Simulation summary

According to r²SCAN+rVV10 with HSE06 band edges, Sb_i in rhombohedral GST124 (space group R3m) (growth conditions giving the lowest defect formation energy) (remark: further charges may be stable) has a formation energy with Fermi level at valence band top (charge +3) of 1.03 eV, a formation energy with Fermi level at valence band top (charge +2) of 1.28 eV, a formation energy with Fermi level at valence band top (charge +1) of 1.54 eV and a formation energy with Fermi level at valence band top (charge 0) of 1.94 eV.

According to r²SCAN with HSE06 band edges, Cl_O in beta-tin tetraborate (Wyckoff site 2a, (x, y, z) = (0, 0.77, 0.34), atomic chemical potentials minimizing the defect formation energy) (remark: further charges may be stable) has a formation energy with Fermi level at valence band top (charge +1) of 1.32 eV, a formation energy with Fermi level at valence band top (charge 0) of 5.52 eV and a formation energy with Fermi level at valence band top (charge -1) of 10.54 eV.

According to r²SCAN+rVV10 with HSE06 band edges, V_Se in trigonal ordered MgTe0.5Se0.5 (space group P3m1) (growth conditions giving the lowest defect formation energy) has a formation energy with Fermi level at valence band top (charge +2) of -1.15 eV, a formation energy with Fermi level at valence band top (charge +1) of 0.39 eV, a formation energy with Fermi level at valence band top (charge 0) of 1.64 eV, a formation energy with Fermi level at valence band top (charge -1) of 4.36 eV and a formation energy with Fermi level at valence band top (charge -2) of 7.60 eV.

According to r²SCAN+rVV10 with HSE06 band edges, V_Al in cubic ordered Ga0.75Al0.25Sb (space group P-43m) (growth conditions giving the lowest defect formation energy) (remark: further charges may be stable) has a formation energy with Fermi level at valence band top (charge +1) of 2.72 eV, a formation energy with Fermi level at valence band top (charge -1) of 2.62 eV, a formation energy with Fermi level at valence band top (charge -2) of 2.92 eV and a formation energy with Fermi level at valence band top (charge -3) of 3.41 eV.

At the r²SCAN with HSE06 band edges level, V_N in tetragonal BeAl2SiN4 (space group I-42m) (growth conditions giving the lowest defect formation energy) shows a formation energy with Fermi level at valence band top (charge +3) of -2.88 eV, a formation energy with Fermi level at valence band top (charge +2) of -2.06 eV, a formation energy with Fermi level at valence band top (charge +1) of -1.00 eV, a formation energy with Fermi level at valence band top (charge 0) of 3.23 eV and a formation energy with Fermi level at valence band top (charge -1) of 8.03 eV.

According to r²SCAN with HSE06 band edges, Er on Y's site in YScO3 (space group P63cm) (site 2a at 0 0 0, in the growth that favours it most) has a formation energy with Fermi level at valence band top (charge 0) of 0.12 eV.

At the r²SCAN with HSE06 band edges level, Ga_Ti in rutile (titania) (growth conditions giving the lowest defect formation energy) shows a formation energy with Fermi level at valence band top (charge +1) of 1.88 eV, a formation energy with Fermi level at valence band top (charge 0) of 1.95 eV and a formation energy with Fermi level at valence band top (charge -1) of 2.08 eV.

According to r²SCAN with HSE06 band edges, V_F in tetragonal BaSr2AlO4F (space group I4/mcm) (growth conditions giving the lowest defect formation energy) has a formation energy with Fermi level at valence band top (charge +1) of -2.90 eV, a formation energy with Fermi level at valence band top (charge 0) of 0.30 eV and a formation energy with Fermi level at valence band top (charge -1) of 5.06 eV.

According to r²SCAN+rVV10 with HSE06 band edges, S_Tl in triclinic Tl2SiS3 (space group P-1) (most favourable growth environment for this defect, position 2i, (x, y, z) = (0.06, 0.11, 0.17)) has a formation energy with Fermi level at valence band top (charge +1) of 0.39 eV and a formation energy with Fermi level at valence band top (charge -1) of 2.27 eV.

At the r²SCAN with HSE06 band edges level, Cu_In in tetragonal CuIn2PS2 (space group I-4m2) (growth conditions giving the lowest defect formation energy) (remark: further charges may be stable) shows a formation energy with Fermi level at valence band top (charge -1) of 2.19 eV and a formation energy with Fermi level at valence band top (charge -2) of 2.53 eV.

At the r²SCAN+rVV10 with HSE06 band edges level, La_Ba in orthorhombic barium terbium sulfide (BaTb2S4) (space group Pnma) (growth conditions giving the lowest defect formation energy) shows a formation energy with Fermi level at valence band top (charge +1) of -2.22 eV and a formation energy with Fermi level at valence band top (charge 0) of 0.33 eV.

At the r²SCAN with HSE06 band edges level, Cl_S in monoclinic hexaindium heptasulfide (space group P21/m) (site 2e, (x, y, z) = (0.83, 0.25, 0.97), μ limit with the lowest defect E_form) shows a formation energy with Fermi level at valence band top (charge +1) of -0.15 eV and a formation energy with Fermi level at valence band top (charge 0) of 0.66 eV.

According to r²SCAN with HSE06 band edges, O_Sb in half-Heusler titanium cobalt antimonide (space group F-43m) (growth conditions giving the lowest defect formation energy) has a formation energy with Fermi level at valence band top (charge -1) of 6.72 eV, a formation energy with Fermi level at valence band top (charge -2) of 7.67 eV and a formation energy with Fermi level at valence band top (charge -3) of 8.79 eV.

At the r²SCAN+rVV10 with HSE06 band edges level, V_O in triclinic C8H13CdCl2N5O4 (space group P-1) (2i, frac. coords. 0.45 0.95 0.71, atomic μ fixed by the host's decomposition phases) (remark: Its formation energy is below zero at every Fermi level, so either the crystal takes up this defect in bulk, or a competing phase that would limit it isn't listed) shows a formation energy with Fermi level at valence band top (charge 0) of -0.32 eV.

According to r²SCAN with HSE06 band edges, Fe_Ge in germanium-I (growth conditions giving the lowest defect formation energy) (remark: further charges may be stable) has a formation energy with Fermi level at valence band top (charge 0) of 2.10 eV, a formation energy with Fermi level at valence band top (charge -1) of 2.33 eV, a formation energy with Fermi level at valence band top (charge -2) of 3.00 eV and a formation energy with Fermi level at valence band top (charge -3) of 4.08 eV.

According to r²SCAN+rVV10 with HSE06 band edges, V_Se in tetragonal Ga2TeSe2 (space group I41md) (growth conditions giving the lowest defect formation energy) has a formation energy with Fermi level at valence band top (charge +2) of 1.02 eV, a formation energy with Fermi level at valence band top (charge +1) of 2.23 eV, a formation energy with Fermi level at valence band top (charge 0) of 1.62 eV, a formation energy with Fermi level at valence band top (charge -1) of 3.27 eV and a formation energy with Fermi level at valence band top (charge -2) of 4.99 eV.